Simulation summary

| Formula | Space group | Theory | Result |
|---|---|---|---|
| triclinic C₁₆H₁₀AgF₆N₄O₂Sb | P1̄, no. 2 | r2SCAN+rVV10 | energy above hull 275 meV/atom; cohesive energy 5.06 eV/atom; density 2.25 g/cm³; formation energy with spin-orbit coupling -0.486 eV/atom |
| MgMoB4 | Immm | r²SCAN | volume 8.8 Å³ per atom |